1. hexagonal Mg<sub>14</sub>AlSi in P-6m2: DFT-r2SCAN ΔE<sub>hull</sub> 76 meV per atom, atomisation energy per atom 1.98 eV/atom, N(E<sub>F</sub>) 0.40 per eV per atom, band-structure Sommerfeld coefficient γ<sub>band</sub> 15.2 mJ/(mol K²), density 1.93 g/cm3
2. tetragonal Y<sub>3</sub>MgNi<sub>2</sub> in P4/mmm: DFT-r2SCAN ΔE<sub>hull</sub> 47 meV per atom, atomisation energy per atom 4.14 eV/atom, N(E<sub>F</sub>) 0.76 per eV per atom, band-structure Sommerfeld coefficient γ<sub>band</sub> 10.74 mJ/(mol K²), density 5.10 g/cm3
3. orthorhombic ErVB<sub>4</sub> in Pbam: DFT-r2SCAN ΔE<sub>hull</sub> 0.0 meV per atom, N(E<sub>F</sub>) 0.16 per eV per atom, band-structure Sommerfeld coefficient γ<sub>band</sub> 2.28 mJ/(mol K²), density 7.38 g/cm3
4. NpCo2Ge2 in I4/mmm: DFT-r2SCAN ΔE<sub>hull</sub> 0.0 meV per atom, atomisation energy per atom 4.76 eV/atom, N(E<sub>F</sub>) 0.51 per eV per atom, band-structure Sommerfeld coefficient γ<sub>band</sub> 6.00 mJ/(mol K²), density 10.22 g/cm3, ΔE<sub>f</sub> with SOC -0.426 eV/atom
5. monoclinic FeCo<sub>2</sub> in P2/m: DFT-r2SCAN ΔE<sub>hull</sub> 58 meV per atom, atomisation energy per atom 4.80 eV/atom, N(E<sub>F</sub>) 0.71 per eV per atom, band-structure Sommerfeld coefficient γ<sub>band</sub> 5.01 mJ/(mol K²), density 8.56 g/cm3
6. orthorhombic Y<sub>2</sub>Cu<sub>2</sub>Ag in Cmmm: DFT-r2SCAN ΔE<sub>hull</sub> 7 meV per atom, atomisation energy per atom 4.05 eV/atom, N(E<sub>F</sub>) 0.67 per eV per atom, band-structure Sommerfeld coefficient γ<sub>band</sub> 7.85 mJ/(mol K²), density 6.73 g/cm3
7. ZrV8W3 in P3m1: DFT-r2SCAN ΔE<sub>hull</sub> 39 meV per atom, atomisation energy per atom 5.60 eV/atom, N(E<sub>F</sub>) 0.53 per eV per atom, band-structure Sommerfeld coefficient γ<sub>band</sub> 15.0 mJ/(mol K²), density 9.93 g/cm3, ΔE<sub>f</sub> with SOC -0.010 eV/atom
8. orthorhombic Nb<sub>2</sub>PdIn in Pmma: DFT-r2SCAN ΔE<sub>hull</sub> 0.0 meV per atom, atomisation energy per atom 5.16 eV/atom, N(E<sub>F</sub>) 0.53 per eV per atom, band-structure Sommerfeld coefficient γ<sub>band</sub> 5.00 mJ/(mol K²), density 9.51 g/cm3